Within r²SCAN, the Mn-Fe compound Mn₂Fe (I4/mmm) is found to have a shortest Mn–Mn bond length of 2.55 angstrom and a minimum Mn–Fe interatomic distance of 2.57 angstrom.
francium zinc sulfide (Fr₂ZnS₂) (Ibam) was studied in r2SCAN+rVV10, where its G-modulus equals 8.0 GPa, its E equals 21.7 GPa, its Poisson coefficient equals 0.36, its crystallographic density Dx equals 5.82 g/cc, its hydrostatic bulk modulus equals 24.4 GPa and its universal anisotropy equals 5.6.